Q: What does hybrid DFT (HSE06) give for the (001) chalcostibite CuSbS2 surface (Pnma) (terminated by Sb over S, from the bulk band edges)?
A: The surface electron affinity is 3.30 eV.
When CuSbS2 (Pnma) is measured, the surface electron affinity is 3.43 eV (XPS).